First-principles data

crystal; space group; functional; wavelength of the reflectance dip [nm]; reflectance at the dip [%]
YZnGa; Immm; r2SCAN meta-GGA; 520; 39
BaCuZn4; C2/m; r2SCAN meta-GGA; 670; 62
Y2Pd9Ag; P4/mmm; r2SCAN meta-GGA; 630; 45
Hf5Ru4Au; P4/mmm; r2SCAN meta-GGA; 440; 42
YCuAu; P-6m2; r2SCAN meta-GGA; 460; 35
Ru3Al2Ge; Cmmm; r2SCAN meta-GGA; 640; 23
Ti3CuAl2N; Fd-3m; r2SCAN meta-GGA; 410; 43
LaAu4Al8Si; P4mm; r2SCAN meta-GGA; 580; 42
Hf3Mo2Ag; P4/mmm; r2SCAN meta-GGA; 560; 40
Lu3Ru2Cu; P4/mmm; r2SCAN meta-GGA; 600; 46
CaNiAl5; P4/mmm; r2SCAN meta-GGA; 460; 55
Zn4GaAl4; I4/mmm; r2SCAN meta-GGA; 690; 76
Fe2RhAu; P4/mmm; r2SCAN meta-GGA; 480; 56
Zr3PdAu2Al3; P-62m; r2SCAN meta-GGA; 550; 50
TaNbPd4; Pmmm; r2SCAN meta-GGA; 520; 50
Zr3NiRh2Zn3; P-62m; r2SCAN meta-GGA; 690; 53